Simulation summary

Crystal & Theory & Remark & LO phonon at Γ [cm⁻¹] \\
\hline
1T-PtS$_{2}$ & BLYP & it relaxed far from the starting structure; the highest of several in any direction & 303 \\